ScGeSe3 in R-3, light: lamp, lifetime: 1, gap: HSE06, bands: semilocal | a photovoltaic cell's simulation (drift-diffusion, with HSE06's gap and AMSET on r2SCAN's bands) | power conversion efficiency under lamp illumination: 12.15 % | Voc (lamp illumination): 0.77 V | short-circuit photocurrent normalised to incident optical power from the lamp: 206 mA/W | fill factor under lamp illumination: 77 %